Simulation summary

compound, symmetry, functional, result
K2HgUI6, R3, r2SCAN+U, effective mass of holes in the a–b plane 1.3 m_e; hole effective mass along the c axis 1.9 m_e
F8K3W, Cmc2_1, r2SCAN+U, mh* along b 44 m_e
Cl3CoRb, P6_3/mmc, r2SCAN+U+rVV10, effective mass of holes in the a–b plane 3.1 m_e; hole effective mass along the c axis 2.6 m_e
C8H8HoNO9, P-1, r2SCAN+rVV10, hole eff. mass (14° from [1−10]) 19 m_e; hole eff. mass (14° from [110]) 43 m_e
C2H10K4N2OPbSe4, P-1, r2SCAN+rVV10, hole eff. mass (6° from [1−1−1]) 2.2 m_e; hole eff. mass (5° from [1−11]) 7.2 m_e; hole eff. mass (13° from [110]) 21 m_e
HgIn2SnI4, C2/m, r2SCAN+rVV10, mh* along b 0.25 m_e; hole effective mass along the c axis 0.37 m_e; hole effective mass along a* 1.4 m_e
CsErGeTe3, P2_1/m, r2SCAN+rVV10, mh* along b 0.44 m_e; effective mass of holes in the [101] direction 1.3 m_e; hole eff. mass (14° from [10−1]) 17 m_e
AgCl6MnNa, C2, r2SCAN+U+rVV10, mh* along b 3.1 m_e